{"compound": "Sr-La-Pd compound Sr5La2Pd17", "space_group": "#156", "method": "r²SCAN", "ρ [g cm⁻³]": 8.87, "ΔE vs. competing phases [meV per atom]": 18, "crystal binding energy relative to isolated atoms [eV per atom]": 4.28, "DOS(E_F) [per eV per atom]": 0.35}
{"compound": "glassy 89HfO2–4.7Ta2O5–6.3SiO2 (mol%)", "method": "r2SCAN+rVV10", "remark": "a learned potential made the glass", "mass density [g cm⁻³]": 9.06}
{"compound": "Li3MoSe3F3", "space_group": "#146", "method": "HSE06", "ρ [g cm⁻³]": 4.045, "average nearest-neighbor distance ⟨d_NN⟩ [Å]": 2.112, "length of lattice vector a [Å]": 5.685, "unit-cell parameter c [Å]": 18.07, "avg. 1NN shell distance (Se site) [Å]": 2.274}
{"compound": "melt-quenched amorphous Co65B35", "method": "r²SCAN", "remark": "a learned potential made the glass", "mass density [g cm⁻³]": 7.93}
{"compound": "C16H12O5Zn", "space_group": "#13", "method": "r2SCAN+rVV10", "ρ [g cm⁻³]": 1.78}
{"compound": "glassy 25.8Al2O3–44SiO2–30.2BaO (mol%)", "method": "r2SCAN+rVV10", "remark": "a learned potential made the glass", "mass density [g cm⁻³]": 3.48}
{"compound": "bismuth titanium oxide BiTi2O5", "space_group": "#12", "method": "r2SCAN+U+rVV10", "ρ [g cm⁻³]": 5.75, "ΔE vs. competing phases [meV per atom]": 88}
{"compound": "gadolinium cobalt gallium boride GdCo3GaB", "space_group": "#191", "method": "r²SCAN", "ρ [g cm⁻³]": 8.96, "ΔE vs. competing phases [meV per atom]": 10, "crystal binding energy relative to isolated atoms [eV per atom]": 4.92, "DOS(E_F) [per eV per atom]": 0.45}
{"compound": "Cu2ZnSiTe2S2", "space_group": "#5", "method": "r2SCAN+rVV10", "ρ [g cm⁻³]": 5.19, "ΔE vs. competing phases [meV per atom]": 51, "crystal binding energy relative to isolated atoms [eV per atom]": 3.63}
{"compound": "sodium barium copper oxide NaBa2Cu2O5", "space_group": "#71", "method": "r2SCAN+U", "ρ [g cm⁻³]": 5.51, "ΔE vs. competing phases [meV per atom]": 156, "DOS(E_F) [per eV per atom]": 0.41}
{"compound": "C7H3F2Sb", "space_group": "#11", "method": "r2SCAN+D3(BJ)", "ρ [g cm⁻³]": 2.472, "average nearest-neighbor distance ⟨d_NN⟩ [Å]": 1.292, "length of lattice vector a [Å]": 3.387, "lattice constant b [Å]": 7.411, "unit-cell parameter c [Å]": 13.29, "∠(a, c) of the conventional cell [deg]": 96.01}
{"compound": "protactinium vanadium sulfide Pa2VS6", "space_group": "#12", "method": "r2SCAN+rVV10", "ρ [g cm⁻³]": 6.44, "ΔE vs. competing phases [meV per atom]": 27, "crystal binding energy relative to isolated atoms [eV per atom]": 5.82}
{"compound": "TiGe2SiO8", "space_group": "Cmmm", "method": "r²SCAN", "ρ [g cm⁻³]": 5.239, "average nearest-neighbor distance ⟨d_NN⟩ [Å]": 1.838, "length of lattice vector a [Å]": 6.194, "lattice constant b [Å]": 6.247, "unit-cell parameter c [Å]": 5.721, "Ti-site bond length averaged over the 6 nearest neighbours [Å]": 1.943}
{"compound": "C14H6N6Se", "space_group": "P-1", "method": "rev-vdW-DF2", "ρ [g cm⁻³]": 1.95, "ΔE vs. competing phases [meV per atom]": 270}
{"compound": "Sc30Ta6(CN)N35", "space_group": "#8", "system": "NSP calculation", "method": "r²SCAN", "ρ [g cm⁻³]": 6.03, "crystal binding energy relative to isolated atoms [eV per atom]": 6.76, "DOS(E_F) [per eV per atom]": 0.173}
{"compound": "HfSi4C5", "space_group": "P3m1", "method": "r²SCAN", "ρ [g cm⁻³]": 5.118, "average nearest-neighbor distance ⟨d_NN⟩ [Å]": 1.916, "length of lattice vector a [Å]": 3.156, "unit-cell parameter c [Å]": 13.20, "Hf-site bond length averaged over the 4 nearest neighbours [Å]": 2.103}
{"compound": "ThPaSe4", "space_group": "P2/m", "system": "no spin", "method": "r2SCAN+D4", "ρ [g cm⁻³]": 6.66, "DOS(E_F) [per eV per atom]": 1.508}
{"compound": "Li4Ta3Mo4Re3N16", "space_group": "#38", "method": "r²SCAN", "ρ [g cm⁻³]": 9.71, "ΔE vs. competing phases [meV per atom]": -30, "crystal binding energy relative to isolated atoms [eV per atom]": 5.94}
{"compound": "AlAsS3", "space_group": "#12", "method": "r2SCAN+rVV10", "remark": "elastically unstable", "ρ [g cm⁻³]": 3.03}
{"compound": "AgIn3As2Se2", "space_group": "#115", "method": "r²SCAN", "ρ [g cm⁻³]": 5.57, "ΔE vs. competing phases [meV per atom]": 7, "crystal binding energy relative to isolated atoms [eV per atom]": 3.06, "DOS(E_F) [per eV per atom]": 0.00}
{"compound": "Ru2VSb", "space_group": "Fm-3m", "method": "r²SCAN", "ρ [g cm⁻³]": 10.33, "ΔE vs. competing phases [meV per atom]": 72, "crystal binding energy relative to isolated atoms [eV per atom]": 5.17}
{"compound": "barium yttrium copper oxide BaYCuO3", "space_group": "#12", "method": "r²SCAN", "ρ [g cm⁻³]": 5.33, "ΔE vs. competing phases [meV per atom]": 74, "crystal binding energy relative to isolated atoms [eV per atom]": 5.74}
{"compound": "Ba-Cu-Ga compound BaCu3Ga2", "space_group": "#63", "method": "r²SCAN", "ρ [g cm⁻³]": 7.04, "ΔE vs. competing phases [meV per atom]": 41, "crystal binding energy relative to isolated atoms [eV per atom]": 3.48, "DOS(E_F) [per eV per atom]": 0.44}
{"compound": "Mg2Ga2PN5", "space_group": "#9", "method": "r2SCAN+rVV10", "ρ [g cm⁻³]": 4.35, "crystal binding energy relative to isolated atoms [eV per atom]": 4.70}
{"compound": "Fe-Co-Al compound Fe3CoAl4", "space_group": "#123", "method": "r²SCAN", "ρ [g cm⁻³]": 5.66, "ΔE vs. competing phases [meV per atom]": 15, "crystal binding energy relative to isolated atoms [eV per atom]": 4.44, "DOS(E_F) [per eV per atom]": 0.23}
{"compound": "hafnium vanadium ruthenium germanide Hf3VRu8Ge4", "space_group": "#221", "method": "PBEsol", "ρ [g cm⁻³]": 12.14, "ΔE vs. competing phases [meV per atom]": 8, "DOS(E_F) [per eV per atom]": 0.25}
{"compound": "Mn-Al compound Mn5Al", "space_group": "#65", "system": "NSP calculation", "method": "r²SCAN", "ρ [g cm⁻³]": 7.67, "crystal binding energy relative to isolated atoms [eV per atom]": 2.96, "DOS(E_F) [per eV per atom]": 1.495}
{"compound": "Ti-Fe compound TiFe3", "space_group": "#123", "method": "r²SCAN", "ρ [g cm⁻³]": 7.20}
{"compound": "glassy Ge25In13Se62", "method": "r2SCAN+rVV10", "remark": "a learned potential made the glass", "mass density [g cm⁻³]": 4.77}